First-principles data

| Formula | Space group | Case | Functional | Remark | Result |
|---|---|---|---|---|---|
| GaAlP2S8 | P222 | electrons | r2SCAN + spin-orbit coupling | - | Seebeck coefficient S at room temperature and doping concentration 1e+18 cm⁻³ -698 μV K⁻¹; Seebeck coefficient S at room temperature and doping concentration 1e+19 cm⁻³ -500 μV K⁻¹; Seebeck coefficient S at room temperature and doping concentration 1e+20 cm⁻³ -303 μV K⁻¹; Seebeck coefficient S at room temperature and doping concentration 1e+21 cm⁻³ -114 μV K⁻¹ |
| orthorhombic distrontium cerium oxide (Sr2CeO4) | #55 | holes | HSE06 + spin-orbit coupling | - | Seebeck coefficient S at room temperature and doping concentration 1e+18 cm⁻³ 642 μV K⁻¹; Seebeck coefficient S at room temperature and doping concentration 1e+19 cm⁻³ 445 μV K⁻¹; Seebeck coefficient S at room temperature and doping concentration 1e+20 cm⁻³ 256 μV K⁻¹; Seebeck coefficient S at room temperature and doping concentration 1e+21 cm⁻³ 119 μV K⁻¹ |
| orthorhombic SrIn | #43 | holes | r2SCAN + spin-orbit coupling | The undoped crystal's own electrons and holes change the coefficient by 10 μV/K or more up to 10²⁰ per cm³ at 300 K, up to 10²¹ at 600 K and up to 10²¹ at 900 K, and the second set's often at heavier doping and lower temperature too. Those values, of which some even have their sign reversed, hang on the overlap, and on giving electrons and holes the same relaxation time. r2SCAN can close a real gap. HSE06 gives these bands no gap | Seebeck coefficient S at room temperature and doping concentration 1e+18 cm⁻³ -39 μV K⁻¹; Seebeck coefficient S at room temperature and doping concentration 1e+19 cm⁻³ -38 μV K⁻¹; Seebeck coefficient S at room temperature and doping concentration 1e+20 cm⁻³ -29 μV K⁻¹; Seebeck coefficient S at room temperature and doping concentration 1e+21 cm⁻³ 49 μV K⁻¹ |
| RbNdSe2 | R-3m | holes | HSE06 hybrid DFT | - | Seebeck coefficient S at room temperature and doping concentration 1e+18 cm⁻³ 540 μV K⁻¹; Seebeck coefficient S at room temperature and doping concentration 1e+19 cm⁻³ 344 μV K⁻¹; Seebeck coefficient S at room temperature and doping concentration 1e+20 cm⁻³ 162 μV K⁻¹; Seebeck coefficient S at room temperature and doping concentration 1e+21 cm⁻³ 36 μV K⁻¹ |
| trigonal mercury dibromide (HgBr2) | #164 | electrons | r2SCAN + spin-orbit coupling | - | Seebeck coefficient S at room temperature and doping concentration 1e+18 cm⁻³ -324 μV K⁻¹; Seebeck coefficient S at room temperature and doping concentration 1e+19 cm⁻³ -145 μV K⁻¹; Seebeck coefficient S at room temperature and doping concentration 1e+20 cm⁻³ -40 μV K⁻¹ |
| orthorhombic AlPSe2S2 | #16 | electrons | HSE06 + spin-orbit coupling | - | Seebeck coefficient S at room temperature and doping concentration 1e+18 cm⁻³ -538 μV K⁻¹; Seebeck coefficient S at room temperature and doping concentration 1e+19 cm⁻³ -343 μV K⁻¹; Seebeck coefficient S at room temperature and doping concentration 1e+20 cm⁻³ -170 μV K⁻¹; Seebeck coefficient S at room temperature and doping concentration 1e+21 cm⁻³ -58 μV K⁻¹ |
| orthorhombic NaZnSiO3(OH) | #19 | holes | HSE06 + spin-orbit coupling | - | Seebeck coefficient S at room temperature and doping concentration 1e+18 cm⁻³ 704 μV K⁻¹; Seebeck coefficient S at room temperature and doping concentration 1e+19 cm⁻³ 506 μV K⁻¹; Seebeck coefficient S at room temperature and doping concentration 1e+20 cm⁻³ 314 μV K⁻¹; Seebeck coefficient S at room temperature and doping concentration 1e+21 cm⁻³ 143 μV K⁻¹ |
| tetragonal Ca5Sb3F | #140 | electrons | r2SCAN + spin-orbit coupling | The undoped crystal's own electrons and holes change the coefficient by 10 μV/K or more up to 10¹⁸ per cm³ at 600 K and up to 10¹⁹ at 900 K, and the second set's often at heavier doping and lower temperature too. Those values hang on the gap, and on giving electrons and holes the same relaxation time. r2SCAN usually makes a gap too narrow. HSE06 gives these bands a gap of 0.81 eV | Seebeck coefficient S at room temperature and doping concentration 1e+18 cm⁻³ -525 μV K⁻¹; Seebeck coefficient S at room temperature and doping concentration 1e+19 cm⁻³ -328 μV K⁻¹; Seebeck coefficient S at room temperature and doping concentration 1e+20 cm⁻³ -150 μV K⁻¹; Seebeck coefficient S at room temperature and doping concentration 1e+21 cm⁻³ -43 μV K⁻¹ |
| rhombohedral HfNb3O6 | #148 | electrons | HSE06 + spin-orbit coupling | - | Seebeck coefficient S at room temperature and doping concentration 1e+18 cm⁻³ -730 μV K⁻¹; Seebeck coefficient S at room temperature and doping concentration 1e+19 cm⁻³ -531 μV K⁻¹; Seebeck coefficient S at room temperature and doping concentration 1e+20 cm⁻³ -333 μV K⁻¹; Seebeck coefficient S at room temperature and doping concentration 1e+21 cm⁻³ -136 μV K⁻¹ |
| Ba2SrAl2As4 | C2/m | holes | r2SCAN + spin-orbit coupling | The undoped crystal's own electrons and holes change the coefficient by 10 μV/K or more up to 10¹⁸ per cm³ at 600 K and up to 10¹⁹ at 900 K, and the second set's often at heavier doping and lower temperature too. Those values, of which some even have their sign reversed, hang on the gap, and on giving electrons and holes the same relaxation time. r2SCAN usually makes a gap too narrow. HSE06 gives these bands a gap of 0.76 eV | Seebeck coefficient S at room temperature and doping concentration 1e+18 cm⁻³ 521 μV K⁻¹; Seebeck coefficient S at room temperature and doping concentration 1e+19 cm⁻³ 326 μV K⁻¹; Seebeck coefficient S at room temperature and doping concentration 1e+20 cm⁻³ 153 μV K⁻¹; Seebeck coefficient S at room temperature and doping concentration 1e+21 cm⁻³ 39 μV K⁻¹ |
| InAl3As4 | P-43m | holes | HSE06 + spin-orbit coupling | - | Seebeck coefficient S at room temperature and doping concentration 1e+18 cm⁻³ 501 μV K⁻¹; Seebeck coefficient S at room temperature and doping concentration 1e+19 cm⁻³ 306 μV K⁻¹; Seebeck coefficient S at room temperature and doping concentration 1e+20 cm⁻³ 136 μV K⁻¹; Seebeck coefficient S at room temperature and doping concentration 1e+21 cm⁻³ 48 μV K⁻¹ |
| wurtsalt ZnZrN2 | - | holes | HSE06 + spin-orbit coupling | - | Seebeck coefficient S at room temperature and doping concentration 1e+18 cm⁻³ 503 μV K⁻¹; Seebeck coefficient S at room temperature and doping concentration 1e+19 cm⁻³ 310 μV K⁻¹; Seebeck coefficient S at room temperature and doping concentration 1e+20 cm⁻³ 141 μV K⁻¹; Seebeck coefficient S at room temperature and doping concentration 1e+21 cm⁻³ 45 μV K⁻¹ |
| cubic silver tetrathioarsenate (Ag3AsS4) | #218 | electrons | r2SCAN + spin-orbit coupling | The undoped crystal's own electrons and holes change the coefficient by 10 μV/K or more up to 10¹⁸ per cm³ at 900 K, and the second set's often at heavier doping and lower temperature too. Those values hang on the gap, and on giving electrons and holes the same relaxation time. r2SCAN usually makes a gap too narrow. HSE06 gives these bands a gap of 1.38 eV | Seebeck coefficient S at room temperature and doping concentration 1e+18 cm⁻³ -305 μV K⁻¹; Seebeck coefficient S at room temperature and doping concentration 1e+19 cm⁻³ -130 μV K⁻¹; Seebeck coefficient S at room temperature and doping concentration 1e+20 cm⁻³ -36 μV K⁻¹ |
| W3MoSe4S4 | P3m1 | holes | HSE06 + spin-orbit coupling | - | Seebeck coefficient S at room temperature and doping concentration 1e+18 cm⁻³ 405 μV K⁻¹; Seebeck coefficient S at room temperature and doping concentration 1e+19 cm⁻³ 208 μV K⁻¹; Seebeck coefficient S at room temperature and doping concentration 1e+20 cm⁻³ 53 μV K⁻¹; Seebeck coefficient S at room temperature and doping concentration 1e+21 cm⁻³ 29 μV K⁻¹ |
| AlGeO3 | P-31m | electrons | HSE06 + spin-orbit coupling | - | Seebeck coefficient S at room temperature and doping concentration 1e+18 cm⁻³ -384 μV K⁻¹; Seebeck coefficient S at room temperature and doping concentration 1e+19 cm⁻³ -195 μV K⁻¹; Seebeck coefficient S at room temperature and doping concentration 1e+20 cm⁻³ -60 μV K⁻¹ |
| hexagonal Sn6SiO8 | #186 | holes | HSE06 + spin-orbit coupling | - | Seebeck coefficient S at room temperature and doping concentration 1e+18 cm⁻³ 728 μV K⁻¹; Seebeck coefficient S at room temperature and doping concentration 1e+19 cm⁻³ 530 μV K⁻¹; Seebeck coefficient S at room temperature and doping concentration 1e+20 cm⁻³ 331 μV K⁻¹; Seebeck coefficient S at room temperature and doping concentration 1e+21 cm⁻³ 126 μV K⁻¹ |